- Si(001) slab with an extra 4 Ge (model 698513): r²SCAN energy from the start -0.93 eV